Computed values

At the DFT (LDA) level, a neutral germanium-site vacancy (site 2 of 2) in Si4C3Ge (#6) (32 atoms per supercell, pure elements as reference) (remark: doubtful: it includes the strain energy of another functional's geometry) shows a ΔEf of 0.4 eV. At the DFT-r2SCAN level, a neutral aluminum-site vacancy in ordered Ga0.25Al0.75P (#215) (μ_Al at the Al-rich limit) shows a ΔEf of 5.4 eV. According to DFT-HSE06, neutral iridium on the molybdenum site (site 2 of 3) in IrMo5V6 (#71) (24 atoms per supercell, pure elements as reference) (remark: doubtful: it includes the strain energy of another functional's geometry) has a ΔEf of -1.5 eV. According to DFT-r2SCAN, a neutral silicon-site vacancy in NiCoSi4 (#123) (μ_Si at the Si-rich limit) has a ΔEf of 2.2 eV.